First-principles data

Cu7GaAl4 [P-1] was studied in r2SCAN, where its resistivity–mean free path product along the worst axis equals 14.6 ×10⁻¹⁶ Ω m².
Within r2SCAN, VRh6Al [P4/mmm] is found to have a resistivity–mean free path product along the worst axis of 10.8 ×10⁻¹⁶ Ω m².
Np2SnF11 [Ibam] was studied in r2SCAN+U, where its resistivity–mean free path product along the worst axis equals 955 ×10⁻¹⁶ Ω m² and its spin polarization of the current equals 100 %.
Within r2SCAN, ZnGe2P [Pmm2] is found to have a resistivity–mean free path product along the worst axis of 68.7 ×10⁻¹⁶ Ω m².
TiNbZn2 [P4/mmm] was studied in r2SCAN, where its resistivity–mean free path product along the worst axis equals 21.4 ×10⁻¹⁶ Ω m².
Within r2SCAN, SrSn2 [P-3m1] is found to have a resistivity–mean free path product along the worst axis of 239 ×10⁻¹⁶ Ω m².
Yb5Co4Si14 [P21/c] was studied in r2SCAN, where its resistivity–mean free path product along the worst axis equals 231 ×10⁻¹⁶ Ω m² and its spin polarization of the current equals 13 %.
Ba2Ag5Zn5 [Pmmm] was studied in r2SCAN, where its resistivity–mean free path product along the worst axis equals 22.0 ×10⁻¹⁶ Ω m².
Ti5Re4Ga [P4/mmm] was studied in r2SCAN, where its resistivity–mean free path product along the worst axis equals 33.7 ×10⁻¹⁶ Ω m².
Au4Al3Sn [Pmm2] was studied in r2SCAN, where its resistivity–mean free path product along the worst axis equals 19.0 ×10⁻¹⁶ Ω m².
Within r2SCAN+U, CaBiCr2O8 [F222] is found to have a resistivity–mean free path product along the worst axis of 353 ×10⁻¹⁶ Ω m² and a spin polarization of the current of 100 %.
Within r2SCAN, MgSn2 [R-3m] is found to have a resistivity–mean free path product along the worst axis of 25.0 ×10⁻¹⁶ Ω m².
CaSn5 [P6/mmm] was studied in r2SCAN, where its resistivity–mean free path product along the worst axis equals 17.8 ×10⁻¹⁶ Ω m².
LaNi3In6 [Pmmn] was studied in r2SCAN, where its resistivity–mean free path product along the worst axis equals 36.8 ×10⁻¹⁶ Ω m².
LaCrMnC2 [I-4m2] was studied in r2SCAN, where its resistivity–mean free path product along the worst axis equals 60.3 ×10⁻¹⁶ Ω m² and its spin polarization of the current equals -25 %.
Within r2SCAN, BaIr2GaSi [P4/nmm] is found to have a resistivity–mean free path product along the worst axis of 25.0 ×10⁻¹⁶ Ω m².